| compound | space group | method | result |
|---|---|---|---|
| Ba2SrCaZr4O12 | I4/mmm | GGA-PBE | cell volume V 589.5 Å³; number of formula units Z 2 |
| Hg4ZnTeS4 | I-4m2 | r²SCAN+rVV10 | cell volume V 517.0 Å³; number of atoms in the cell 20 |
| Ga6AlAs3Sb4 | R3m | GGA-PBE | cell volume V (hexagonal axes) 1151 Å³; number of atoms in the cell 42; volume per atom 27.40 Å³ |
| NaHS | P2_1/m | r²SCAN | cell volume V (Z = 2) 101.1 Å³ |